Calculated properties

CuGa2AsS2 (I-4m2) / r²SCAN / vibrational entropy (50 K): 21.6 J/(mol K) / vibrational entropy (100 K): 62.4 J/(mol K) / vibrational entropy (200 K): 134.4 J/(mol K) / vibrational entropy (298 K): 186.6 J/(mol K) / vibrational entropy (600 K): 285.6 J/(mol K) / vibrational entropy (1000 K): 361.2 J/(mol K)
PdCu2Ag (Cmmm) / r²SCAN / energy above hull: 61 meV/atom / cohesive energy: 3.72 eV/atom / states at Fermi level: 0.26 per eV per atom / unenhanced Sommerfeld coefficient: 2.48 mJ/(mol K²) / density: 10.31 g/cm³
RhZr2 (I4/mmm, No. 139) / PBEsol+DMFT / electronic heat capacity coefficient γ: 5.565 mJ/(mol K²)
Al2Ga3InN6 (Pmm2, No. 25) / PET-OMAD-S (machine-learned potential) / lowest optical phonon at the zone centre (negative if imaginary): 89.71 cm⁻¹ / mean linear thermal expansion coefficient at 300 K: 3.577 10⁻⁶/K / mean Grüneisen parameter at 300 K: 0.755 / heat capacity at constant pressure at 300 K: 210.2 J/(mol K) / entropy at 298.15 K: 194.4 J/(mol K)
alpha-PbO2 (Pbcn, No. 60) / r²SCAN / heat capacity at constant pressure at 300 K: 61.8 J/(mol K) / specific heat at 300 K: 0.258 J/(g K) [experiment: heat capacity = 14.87 cal/(mol K) (α (columbite))]
cubic perovskite NbBaO3 / r²SCAN / mean linear thermal expansion coefficient at 300 K: 6.905 10⁻⁶/K / mean Grüneisen parameter at 300 K: 1.554 / heat capacity at constant pressure at 300 K: 103.50 J/(mol K) / entropy at 298.15 K: 109.25 J/(mol K)
BiInAu (C2/m, No. 12) / r²SCAN+rVV10 / energy above hull: 38 meV/atom / cohesive energy: 3.14 eV/atom / states at Fermi level: 0.34 per eV per atom / unenhanced Sommerfeld coefficient: 2.37 mJ/(mol K²) / density: 11.15 g/cm³ / formation energy with spin-orbit coupling: -0.140 eV/atom
Cu11NiCa (C2/m, No. 12) / r²SCAN / energy above hull: 26 meV/atom / cohesive energy: 3.84 eV/atom / states at Fermi level: 0.36 per eV per atom / unenhanced Sommerfeld coefficient: 11.2 mJ/(mol K²) / density: 7.93 g/cm³
La8Si5Bi (I-4) / r²SCAN / energy above hull: 10 meV/atom / cohesive energy: 4.90 eV/atom / states at Fermi level: 0.62 per eV per atom / unenhanced Sommerfeld coefficient: 20.6 mJ/(mol K²) / density: 5.77 g/cm³ / formation energy with spin-orbit coupling: -0.818 eV/atom
RhV7 (I4/mmm, No. 139) / r²SCAN / energy above hull: 0.0 meV/atom / cohesive energy: 4.98 eV/atom / states at Fermi level: 0.83 per eV per atom / unenhanced Sommerfeld coefficient: 15.60 mJ/(mol K²) / density: 7.25 g/cm³
Fe2TbB2 (I4/mmm, No. 139) / PBEsol+DMFT / electronic heat capacity coefficient γ: 23.235 mJ/(mol K²)
ZnPtLa (Pnma, No. 62) / r²SCAN / energy above hull: 0.0 meV/atom / cohesive energy: 4.67 eV/atom / states at Fermi level: 0.67 per eV per atom / unenhanced Sommerfeld coefficient: 4.71 mJ/(mol K²) / density: 10.31 g/cm³ / formation energy with spin-orbit coupling: -0.956 eV/atom
P (P-3m1, No. 164) / r²SCAN+rVV10 / vibrational entropy (50 K): 2.0 J/(mol K) / vibrational entropy (100 K): 6.6 J/(mol K) / vibrational entropy (200 K): 15.9 J/(mol K) / vibrational entropy (298 K): 23.6 J/(mol K) / vibrational entropy (600 K): 39.3 J/(mol K) / vibrational entropy (1000 K): 51.7 J/(mol K) [experiment: P (phase not stated): standard entropy = 5.45 cal/(mol K) (form listed as P, not P4)]
Mg4HfPd5 (P4/mmm) / r²SCAN / energy above hull: 15 meV/atom / cohesive energy: 4.08 eV/atom / states at Fermi level: 0.45 per eV per atom / unenhanced Sommerfeld coefficient: 10.7 mJ/(mol K²) / density: 8.21 g/cm³ / formation energy with spin-orbit coupling: -0.703 eV/atom
ZnNi2Y7 (P4/mbm, No. 127) / r²SCAN / energy above hull: 17 meV/atom / cohesive energy: 4.19 eV/atom / states at Fermi level: 1.10 per eV per atom / unenhanced Sommerfeld coefficient: 26.0 mJ/(mol K²) / density: 5.21 g/cm³
AgTi2 (I4/mmm, No. 139) / r²SCAN / isochoric heat capacity (50 K): 19.5 J/(mol K) / isochoric heat capacity (100 K): 44.7 J/(mol K) / isochoric heat capacity (200 K): 64.2 J/(mol K) / isochoric heat capacity (298 K): 69.6 J/(mol K) / isochoric heat capacity (600 K): 73.5 J/(mol K) / isochoric heat capacity (1000 K): 74.4 J/(mol K)
Pt3NiAl4 (P4/mmm) / PBEsol+DMFT / electronic heat capacity coefficient γ: 6.664 mJ/(mol K²)
CsCl-type CdPr / r²SCAN / isochoric heat capacity (50 K): 32.6 J/(mol K) / isochoric heat capacity (100 K): 44.4 J/(mol K) / isochoric heat capacity (200 K): 48.4 J/(mol K) / isochoric heat capacity (298 K): 49.2 J/(mol K) / isochoric heat capacity (600 K): 49.8 J/(mol K) / isochoric heat capacity (1000 K): 49.8 J/(mol K)
PdCs2ICl6 (I4/mmm, No. 139) / r²SCAN+rVV10 / energy above hull: 81 meV/atom / cohesive energy: 2.83 eV/atom / states at Fermi level: 0.20 per eV per atom / unenhanced Sommerfeld coefficient: 4.6 mJ/(mol K²) / density: 3.78 g/cm³ / formation energy with spin-orbit coupling: -1.305 eV/atom
Ga2Se3O12 (R-3, No. 148) / r²SCAN / vibrational entropy (50 K): 26 J/(mol K) / vibrational entropy (100 K): 87 J/(mol K) / vibrational entropy (200 K): 216 J/(mol K) / vibrational entropy (298 K): 325 J/(mol K) / vibrational entropy (600 K): 566 J/(mol K) / vibrational entropy (1000 K): 768 J/(mol K)
Ni2Mn3PtFe2 (R3m, No. 160) / PBEsol+DMFT / electronic heat capacity coefficient γ: 65.496 mJ/(mol K²)
BaMg2As2 (I4/mmm) / PET-OMAD-S (machine-learned potential) / lowest optical phonon at the zone centre (negative if imaginary): 59.06 cm⁻¹ / mean linear thermal expansion coefficient at 300 K: 13.58 10⁻⁶/K / thermal expansion coefficient across the c axis at 300 K: 11.73 10⁻⁶/K / thermal expansion coefficient along the c axis at 300 K: 17.29 10⁻⁶/K / mean Grüneisen parameter at 300 K: 1.081 / heat capacity at constant pressure at 300 K: 118.65 J/(mol K)
Y3NiIn3Sn2 (P-62m) / PBEsol+DMFT / electronic heat capacity coefficient γ: 13.437 mJ/(mol K²)
ZnRhCoMn (F-43m, No. 216) / r²SCAN / energy above hull: 91 meV/atom / cohesive energy: 3.96 eV/atom / states at Fermi level: 0.37 per eV per atom / unenhanced Sommerfeld coefficient: 3.52 mJ/(mol K²) / density: 9.06 g/cm³